{"formula": "Lu2CsF7", "sg": "#65", "xc": "an optimally tuned hybrid (PBE-based, with a spin-orbit correction)", "theoretical Eg,dir − Eg,fund (OT hybrid functional) [eV]": 0.00}